With r2SCAN with HSE06 band edges, we obtain for S vacancy in MgZnS2 in Pmc21 (site 2a at 0 0.17 0.39) an emission width at 300 K (hole capture at charge 0) of 0.61 eV.
Calculations on Ga-site Ce in rhombohedral zinc indium gallium oxide (ZnInGaO4) in R3m with DD-RSH-CAM (remark: further charges may be stable) yield an emission width at 300 K (hole capture at charge 0) of 0.75 eV.